When alpha-aluminium trifluoride (R3̄c, rhombohedral) is calculated with r2SCAN, the square root of the per-axis mean-square displacement (MSD) of Al at 0 K is 0.042 angstrom and the square root of the per-axis mean-square displacement (MSD) of F at 0 K is 0.057 angstrom.
We ran r2SCAN on In2O(PO4) (P-1) and found that its square root of the per-axis mean-square displacement (MSD) of In at 0 K is 0.035 angstrom, its square root of the per-axis mean-square displacement (MSD) of P at 0 K is 0.039 angstrom and its square root of the per-axis mean-square displacement (MSD) of O at 0 K is 0.056 angstrom.